DFT results

DFT (r2SCAN) run on CaTa6C3S6 (space group C2/m) finished: color coordinate L* = 61, redness (a*) = -2, CIE 1976 b* coordinate = -9, C*_ab = 9
r2SCAN+rVV10 run on Ca2YMgTe4 (space group No. 10) finished: plasma energy = 2.91 eV, rms Fermi velocity ⟨v_F²⟩^(1/2) = 5.51 ×10⁵ m/s, λ × ρ_0 = 33.0 ×10⁻¹⁶ Ω m², minimum plasma frequency = 2.42 eV, highest plasma frequency ω_p in any direction = 3.28 eV, ρλ product along the best axis = 27.6 ×10⁻¹⁶ Ω m²
TM run on Ag3Br2Cl3 (space group No. 8) (remark: doubtful: it includes the strain energy of another functional's geometry) finished: mixing energy relative to Ag3Cl5 and Ag3Br5 in the C2/m structure = -1.304 meV per atom
r2SCAN+rVV10 run on Sr3AgN (space group No. 221) finished: ratio of absorption cross-section to particle volume for a small sphere suspended in water at wavelengths of 400 to 700 nm = 19 μm²/μm³, ratio of absorption cross-section to particle volume for a small sphere suspended in water at wavelengths of 700 to 1350 nm = 25 μm²/μm³
PET-OMat-S (machine-learned potential) run on Ba2Pd4As2BiSb (space group No. 63) finished: formation energy per atom = -0.7 eV atom⁻¹
DFT (r2SCAN) run on W3Mo3SnGe (space group R3) finished: density = 13.46 g/cc, mean NN distance = 2.549 Å, cell parameter a = 7.110 Å, lattice parameter c = 8.713 Å, average W-site bond length (14 nearest neighbors) = 2.921 Å
DFT (r2SCAN) run on CrCo (space group Cm) finished: nearest-neighbour Co–Co distance = 2.41 Å, nearest-neighbour Cr–Cr distance = 2.42 Å
MACE-MPA-0 (machine-learned potential) run on PbTe (space group No. 194), biaxially strained by -2.4% in the (11-20) plane finished: wavenumber of the lowest-lying optical phonon at the Brillouin zone centre (negative if imaginary) = 32.06 cm-1
phonons alone in r2SCAN, at 300 K run on Co2Al5 (space group No. 194) finished: r2SCAN electron mean free path at 300 K, including any spin-orbit correction = 24.3 nm, intrinsic (phonon-limited) resistivity ρ at 300 K = 20.03 μΩ·cm
hybrid DFT (HSE06) run on Sr2CaNP (space group No. 74) (remark: doubtful: it includes the strain energy of another functional's geometry) finished: formation energy per atom = -0.9 eV atom⁻¹
hybrid DFT (HSE06) run on ThNI (space group P4/nmm), interstitial N (remark: further charges may be stable) finished: transition level ε(1+/3+) measured from the VBM = 1.07 eV, transition level ε(1+/3+) measured down from the CBM = 2.64 eV, transition level ε(1−/1+) measured from the VBM = 1.39 eV, transition level ε(1−/1+) measured down from the CBM = 2.32 eV, transition level ε(3−/1−) measured from the VBM = 3.46 eV, transition level ε(3−/1−) measured down from the CBM = 0.25 eV
DFT (r2SCAN) run on La2InO2 (space group No. 139), biaxially strained by -0.8% in the (001) plane finished: cell parameter a = 4.011 Å, lattice parameter c = 15.12 Å, density = 5.798 g/cc, mean NN distance = 2.648 Å, min. In–1NN distance = 3.806 Å, maximum first-shell In–neighbour separation r_max = 4.279 Å